Computed values

Compound; Space group; System; Theory; Result; observed
Zn2Pb; Fm-3m, cubic; -; WC; softest optical mode frequency at q = 0 (negative if unstable) 70.30 cm⁻¹; -
TaRuCo2; P4/mmm; -; DFT-PBE; softest optical mode frequency at q = 0 (negative if unstable) 136.3 cm⁻¹; -
MgAl2O4 spinel; Fd-3m, cubic; -1.5% (001) biaxial strain; DFT-PBEsol; "softest optical mode frequency at q = 0 (negative if unstable) 250.2 cm⁻¹; isotropic average of the lattice thermal conductivity tensor at 300 K 36.23 W m⁻¹ K⁻¹; 300 K lattice thermal conductivity (LTC) transverse to the c axis 36.50 W m⁻¹ K⁻¹; lattice thermal conductivity parallel to c (300 K) 35.71 W m⁻¹ K⁻¹; κl,avg (300 K, no isotope scattering) 36.66 W m⁻¹ K⁻¹"; "unstrained MgAl2O4 (Fd-3m): thermal conductivity = 15 W/(m K) (ceramic); unstrained MgAl2O4 (spinel, Fd-3m): thermal conductivity = 15.1 W/(m K) (ceramic), thermal conductivity = 14.6 W/(m K) (300 K)"
LiI; Fm-3m; -0.75% biaxial strain in the (001) plane; DFT-PBEsol; softest optical mode frequency at q = 0 (negative if unstable) 149.7 cm⁻¹; -